[r²SCAN] Hf2CN in R-3m, (10-11) surface plane, half a layer of N termination above Hf: out-of-plane displacement of outer nitrogen atoms (positive away from the slab centre) = -0.24 Å
[r²SCAN] LuCuO2 in P6_3/mmc, (10-11) surface plane, half a layer of Lu termination above O: out-of-plane displacement of outer lutetium atoms (positive away from the slab centre) = -0.28 Å